Calculated properties

PET-OMat-S (machine-learned potential) gives SrCo2Ga2 (Fddd, #70) a unit-cell volume of 751.0 Å³ and a number of atoms in the cell of 40.
SevenNet-0 (machine-learned potential) predicts that Hf2NbTiN4 (Pmm2, #25) has a unit-cell volume of 88.78 Å³ and a number of atoms in the cell of 8.
r2SCAN predicts that Sc2PtAl8 (P4/mmm, #123) has a unit-cell volume of 189.0 Å³ and a number of formula units Z of 1.
r2SCAN predicts that MgV3O4 (I4/mmm, #139) has a unit-cell volume of 156.3 Å³ and a number of atoms in the cell of 16.
r2SCAN gives Ga7AlP4Bi4 (R3m) a unit-cell volume (hexagonal axes) of 1238 Å³, a number of atoms in the cell of 48 and a volume per atom of 25.79 Å³.
PBEsol predicts that YbPtGe (Pnma, #62) has a unit-cell volume (Z = 4) of 224.0 Å³.
PBEsol gives ThIn2F6 (P-62m) a unit-cell volume (9 atoms) of 152.2 Å³.
r2SCAN gives YAgAu2Zn2 (P-3m1, #164) a unit-cell volume (Z = 1) of 111.4 Å³.
MACE-MPA-0 (machine-learned potential) gives MoRh2Co (Amm2, #38) a unit-cell volume of 217.3 Å³ and a number of formula units Z of 4.
r2SCAN gives CsHf3Bi4As (P6/mmm) a unit-cell volume (Z = 1) of 295.4 Å³.
r²SCAN+rVV10 gives Lu2PClF (P-3m1, #164) a unit-cell volume (Z = 2) of 194.9 Å³.
PET-OMat-S (machine-learned potential) gives Rh2Al2Ge (C2/m) a unit-cell volume of 157.1 Å³ and a number of atoms in the cell of 10.
PBEsol predicts that Y4RuNi3 (P4/mmm) has a unit-cell volume (8 atoms) of 149.1 Å³.
PBEsol gives Y4Pd2Ag (R-3m, #166) a unit-cell volume (hexagonal axes, Z = 3) of 500.2 Å³.
LAK predicts that Rb2P3 (Fmmm, #69) has a unit-cell volume of 1279 Å³ and a number of formula units Z of 8.
MACE-MPA-0 (machine-learned potential) gives MgH4O2BrCl (Cm, #8) (remark: doubtful) a unit-cell volume (18 atoms) of 278.4 Å³.